Simulation summary

Compound  Method  Heat capacity at constant pressure at 300 K (r2SCAN) [J/(mol K)]
beta-Mg3As2  r2SCAN, quasi-harmonic to first order, at constant pressure  119.0